DFT results

According to DFT (r2SCAN), TlPuO4 in P2_1/c, No. 14 has a net moment m per formula unit of 0.00 μB. At the r2SCAN+rVV10 level, TaSCl3 in C2/m, No. 12 shows a net moment m per formula unit of 0.00 μB. According to r2SCAN+rVV10, chalcopyrite ZnSnP2 in I-42d has a net moment m per formula unit of 0.00 μB. According to DFT (r2SCAN), LuIr3B2 in P6/mmm, No. 191 has a net moment m per formula unit of 0.00 μB. At the r2SCAN+rVV10 level, LiZn4Ga in P21/m shows a net moment m per formula unit of 0.00 μB. According to DFT (r2SCAN), Mn2RuPd9 in P-3m1, No. 164 has a net moment m per formula unit of 13.57 μB. According to SCAN, Fe6NiPt in P4/mmm, No. 123 (remark: another spin order may be lower) has a net moment m per formula unit of 18.56 μB. According to HISS, CrPd4 in I4/m (remark: not the ground state) has a net moment m per formula unit of 3.97 μB. According to DFT (PBE), rhombohedral RbGeBr3 has a net moment m per formula unit of 0.00 μB. According to r2SCAN+rVV10, CoAg2Al in R-3m, No. 166 (remark: another spin order may be lower) has a net moment m per formula unit of 1.86 μB. According to hybrid DFT (HSE06), AlCrV2O6 in R3, No. 146 has a net moment m per formula unit of 0.00 μB. According to r2SCAN+rVV10, TiNb3S6 in Pmma, No. 51 (remark: the magnetic order is undecided) has a net moment m per formula unit of 1.03 μB. According to r2SCAN+U, Cs3MnO4 in I-42m, No. 121 (remark: the magnetic order is undecided) has a net moment m per formula unit of 2.0 μB. According to DFT (r2SCAN), ScZrTe3 in R3m, No. 160 has a net moment m per formula unit of 0.00 μB. According to rSCAN, VMoO5 in P4/n, No. 85 (remark: other calculations of this phase find no net moment) has a net moment m per formula unit of 1.00 μB. At the DFT (r2SCAN) level, CsTb2CuSe4 in Cmcm (remark: 4f moments left out) shows a net moment m per formula unit of 0.00 μB. At the DFT (r2SCAN) level, PbB6 in Pm-3m, No. 221 shows a net moment m per formula unit of 0.00 μB. At the DFT (PBEsol) level, Hf4Cr3N7 in C2/m, No. 12 (remark: another spin order may be lower) shows a net moment m per formula unit of 7.05 μB. At the DFT (r2SCAN) level, Er2CoGe2 in C2/m (remark: 4f moments left out) shows a net moment m per formula unit of 0.00 μB. According to r2SCAN+rVV10, perovskite CaZrS3 in Pnma has a net moment m per formula unit of 0.00 μB. According to DFT (r2SCAN), RhBe2 in I4/mmm, No. 139 has a net moment m per formula unit of 0.00 μB. At the DFT (r2SCAN) level, LaNiGa2 in I41/amd shows a net moment m per formula unit of 0.00 μB. At the DFT (r2SCAN) level, YZn3 in Pnma shows a net moment m per formula unit of 0.00 μB. At the DFT (r2SCAN) level, Ca2Ni9B in P6/mmm (remark: the magnetic order is undecided) shows a net moment m per formula unit of 3.14 μB.